| compound | space group | theory | result |
|---|---|---|---|
| W₃Al₅B | Cmcm, no. 63 | DFT-r2SCAN | shear modulus 100 GPa; modulus of elasticity in tension 254 GPa |
| TiMnRh₄Zn₂ | P4/mmm, no. 123 | DFT-r2SCAN | shear modulus 83.6 GPa; modulus of elasticity in tension 220 GPa; Poisson's coefficient ν 0.31; crystal density 9.79 g/cm³; inverse volume compressibility 198 GPa; universal anisotropy index A^U 0.61 |
| Co₅Pt | Cmmm, no. 65 | DFT-r2SCAN | shear modulus 105 GPa; modulus of elasticity in tension 271 GPa; Poisson's coefficient ν 0.28; crystal density 11.5 g/cm³; inverse volume compressibility 209 GPa; universal anisotropy index A^U 0.94 |
| Cr₂RuSe₄ | P1̄, no. 2 | DFT-r2SCAN | shear modulus 26.0 GPa; modulus of elasticity in tension 63.7 GPa; Poisson's coefficient ν 0.23; crystal density 5.98 g/cm³; inverse volume compressibility 37.9 GPa; universal anisotropy index A^U 1.8 |